Crystal  Method  Remark  LO phonon at Γ [cm⁻¹]
anosovite-type tantalum(V) nitride  BLYP  the highest of several in any direction  897